First-principles data

perovskite thulium orthochromite was studied in r²SCAN+U+rVV10, where its volume of the conventional unit cell equals 210.8 Å³ and its number of formula units Z equals 4.

Within PBE+D3(BJ), BeZnS2 (space group P3m1, trigonal) is found to have a volume of the conventional unit cell (4 atoms) of 66.81 Å³.

ZrPdAl (space group Amm2, orthorhombic) was studied in PBEsol, where its volume of the conventional unit cell (24 atoms) equals 404.2 Å³.

Within PBEsol, BeHg6Se5Te2 (space group R3m) is found to have a volume of the conventional unit cell (hexagonal axes) of 1200 Å³ and a number of formula units Z of 3.

HfRe2 (space group P63/mmc, hexagonal) was studied in MACE-MPA-0 (machine-learned potential), where its volume of the conventional unit cell equals 207.8 Å³ and its number of formula units Z equals 4.

HfAg (space group P4/nmm) was studied in revPBE+D3, where its volume of the conventional unit cell (4 atoms) equals 75.20 Å³.

Within PBEsol, orthorhombic tungsten phosphide is found to have a volume of the conventional unit cell (8 atoms) of 114.2 Å³.

Within PBEsol, Au5Ga2Sn2 (space group P-1) is found to have a volume of the conventional unit cell (9 atoms) of 177.0 Å³ and a volume per atom of 19.67 Å³.

Within HSE06, Pb3Cd2Se5 (space group R-3m, rhombohedral) is found to have a volume of the conventional unit cell (hexagonal axes, 30 atoms) of 798.6 Å³.

Hf6CN5 (space group C2/m, monoclinic) was studied in PBE, where its volume of the conventional unit cell equals 283.5 Å³ and its number of atoms in the cell equals 24.

fct iron platinum was studied in PBE, where its volume of the conventional unit cell equals 27.97 Å³ and its number of formula units Z equals 1.

LaCo2 (space group P6/mmm, hexagonal) was studied in PBE, where its volume of the conventional unit cell (Z = 1) equals 57.75 Å³.

Within PBE, PbZnS2 (space group I4/mcm, tetragonal) is found to have a volume of the conventional unit cell of 343.8 Å³, a number of formula units Z of 4 and a volume per atom of 21.49 Å³.

AuAg3 (space group Cmmm) was studied in PBE, where its volume of the conventional unit cell equals 142.0 Å³, its number of atoms in the cell equals 8 and its volume per atom equals 17.75 Å³.

Within r2SCAN, SrPdP (space group P63/mmc) is found to have a volume of the conventional unit cell (6 atoms) of 132.3 Å³.

ZrCo3Si4 (space group Pmm2, orthorhombic) was studied in PBE, where its volume of the conventional unit cell (Z = 1) equals 103.9 Å³.

Within r²SCAN+rVV10, InAlSe2S (space group P61, hexagonal) is found to have a volume of the conventional unit cell (Z = 6) of 754.5 Å³.

Within optPBE-vdW, SrPb2SnO (space group P4/mmm, tetragonal) is found to have a volume of the conventional unit cell (5 atoms) of 133.2 Å³ and a volume per atom of 26.65 Å³.

Within r2SCAN, L12 MnNi3 (space group Pm-3m) is found to have a volume of the conventional unit cell (4 atoms) of 44.75 Å³.

Y2Sc2InN5 (space group C2/m) was studied in MACE-MPA-0 (machine-learned potential), where its volume of the conventional unit cell (Z = 4) equals 522.5 Å³.

Within PBEsol, Al4PAs3 (space group R3m, rhombohedral) is found to have a volume of the conventional unit cell (hexagonal axes) of 534.8 Å³ and a number of formula units Z of 3.

Within PET-MAD-S 1.6 (machine-learned potential), Mg3Y2 (space group P4/mmm, tetragonal) is found to have a volume of the conventional unit cell of 268.5 Å³ and a number of atoms in the cell of 10.

Cu2TeF6 (space group P-31m, trigonal) was studied in SevenNet-l3i5+D3(BJ) (machine-learned potential), where its volume of the conventional unit cell (Z = 1) equals 124.4 Å³ and its volume per atom equals 13.82 Å³.

RuAu3 (space group P-6m2, hexagonal) was studied in BEEF-vdW, where its volume of the conventional unit cell (Z = 1) equals 70.13 Å³ and its volume per atom equals 17.53 Å³.

Within SOGGA11, zinc-blende magnesium selenide is found to have a volume of the conventional unit cell of 225.1 Å³ and a number of atoms in the cell of 8.

Within r2SCAN, LaSbO2Cl2 (space group Pm) is found to have a volume of the conventional unit cell (Z = 1) of 114.3 Å³.

Within PW91, ZnTlScO4 (space group R3m, rhombohedral) is found to have a volume of the conventional unit cell (hexagonal axes) of 286.5 Å³, a number of formula units Z of 3 and a volume per atom of 13.64 Å³.

WO3 (space group P4/nmm) was studied in r2SCAN, where its volume of the conventional unit cell (Z = 2) equals 111.5 Å³.

Within SCAN, Mg8S6SeTe (space group Cm, monoclinic) is found to have a volume of the conventional unit cell (32 atoms) of 775.1 Å³.

AlZr3Si2Se3 (space group Pmmn) was studied in r2SCAN, where its volume of the conventional unit cell equals 341.1 Å³ and its number of atoms in the cell equals 18.

Within PET-OMat-S (machine-learned potential), PtNiSi2 (space group Pmn21) is found to have a volume of the conventional unit cell (Z = 2) of 110.6 Å³.

TiOsIn2 (space group F-43m, cubic) was studied in r2SCAN, where its volume of the conventional unit cell (Z = 4) equals 281.2 Å³.